First-principles data

r²SCAN+U gives LaSmCr2O8 in I-4m2 a Curie temperature without 4f moments of 24 K, a mean field temperature without 4f moments of 34 K, a Curie Weiss temperature without 4f moments of -42 K and a magnon bandwidth of 18 meV.